First-principles data

LiTl2CoF6 [Immm] / r²SCAN+U shifted to the HSE06 gap / refractive index at 589 nm (along a): 2.02 / refractive index at 589 nm (along b): 2.25 / refractive index at 589 nm (along c): 2.03
Cu2HgSiTeS3 [#8] / r²SCAN shifted to the HSE06 gap / refractive index at 589 nm (along b): 3.09 / refractive index at 589 nm (perpendicular to the ab plane): 3.11 / refractive index at 589 nm (along a): 3.32
Cs2Li2HfSe4 [#21] / r²SCAN+rVV10 shifted to the HSE06 gap / refractive index at 589 nm (along a): 2.15 / refractive index at 589 nm (along b): 2.14 / refractive index at 589 nm (along c): 2.15
TlYTe2 [R-3m] / r²SCAN+rVV10 shifted to the HSE06 gap / refractive index at 589 nm (across c): 3.34 / refractive index at 589 nm (along c): 3.43
ZnVO3 [P-1] / r²SCAN+U shifted to the HSE06 gap / refractive index at 589 nm (at 23° from c): 2.20 / refractive index at 589 nm (at 16° from b): 2.29 / refractive index at 589 nm (at 24° from a): 2.54
Na3IrH6 [#62] / r²SCAN shifted to the HSE06 gap / refractive index at 589 nm (along a): 1.85 / refractive index at 589 nm (along b): 1.84 / refractive index at 589 nm (along c): 1.82
PbWO3(SeO3) [#2] / r²SCAN shifted to the HSE06 gap / refractive index at 589 nm (at 31° from c): 2.16 / refractive index at 589 nm (at 41° from a): 2.20 / refractive index at 589 nm (at 6° from b): 2.24
Na2GePoO6 [#163] / r²SCAN shifted to the HSE06 gap / refractive index at 589 nm (across c): 2.09 / refractive index at 589 nm (along c): 1.88
V4O5(PO4)2 [#1] / r²SCAN+U shifted to the HSE06 gap / refractive index at 589 nm (at 31° from c): 2.22 / refractive index at 589 nm (at 43° from a): 2.27 / refractive index at 589 nm (at 45° from b): 2.38
CsNaRe2O8 [P-3m1] / r²SCAN shifted to the HSE06 gap / refractive index at 589 nm (across c): 1.74 / refractive index at 589 nm (along c): 1.73
MgMn3Br8 [#166] / r²SCAN+U+rVV10 shifted to the HSE06 gap / refractive index at 589 nm (across c): 1.98 / refractive index at 589 nm (along c): 1.93
CuMg2Cl6 [#12] / r²SCAN+rVV10 shifted to the HSE06 gap / refractive index at 589 nm (at 3° from c): 1.85 / refractive index at 589 nm (nearly perpendicular to the bc plane): 1.95 / refractive index at 589 nm (along b): 1.95